First-principles data

## cristobalite-type BAsO4 (I-4)
r²SCAN+rVV10 results
cell volume V (12 atoms): 133.8 Å³
volume per atom: 11.15 Å³

## hexagonal La2O2S (P-3m1)
DFT (r2SCAN) results
unit cell volume: 99.35 Å³
number of atoms in the cell: 5

## A15 V3Ge
DFT (PBEsol) results
unit cell volume (8 atoms): 105.0 Å³

## NiGaPb2O6 (R3)
CHGNet 0.3.0 (machine-learned potential) results
unit cell volume (hexagonal axes, 30 atoms): 370.5 Å³

## Li6ZnO4 (P4_2/nmc)
r²SCAN+rVV10 results
unit cell volume (Z = 2): 192.9 Å³

## HfRhSi2 (Pmn2_1)
DFT (PBEsol) results
unit cell volume: 118.2 Å³
number of formula units Z: 2

## V2MnGeP (P6_3/mmc)
DFT (PBE) results
volume of the unit cell: 136.2 Å³
number of atoms in the cell: 10

## rhombohedral BiFeO3
PET-OMat-S (machine-learned potential) results
remark: not the ground state
unit cell volume (hexagonal axes, Z = 6): 387.9 Å³

## V3GeSi5 (I4mm)
SevenNet-l3i5 (machine-learned potential) results
cell volume V (18 atoms): 237.7 Å³

## HfZr2TiO8 (Cmmm)
DFT (PBEsol) results
cell volume: 288.7 Å³
number of formula units Z: 2

## Co4W4Si7 (I4/mmm)
DFT (PBE) results
volume of the conventional unit cell (Z = 4): 750.0 Å³
volume per atom: 12.50 Å³

## Li2In2SiS6 (Cc)
DFT (r2SCAN) results
cell volume V (44 atoms): 983.8 Å³

## MgAl (Fd-3m)
DFT (PBEsol) results
unit cell volume: 304.8 Å³
number of atoms in the cell: 16

## HfZrMo2Si2 (Pmn2_1)
r²SCAN+SOC results
volume of the unit cell: 199.7 Å³
number of formula units Z: 2

## hexagonal BaTiS3 (P63/mmc)
r²SCAN+rVV10 results
volume of the conventional unit cell: 228.0 Å³
number of atoms in the cell: 10

## SrRh2P2 (I4/mmm)
DFT-LDA results
unit cell volume: 175.2 Å³
number of atoms in the cell: 10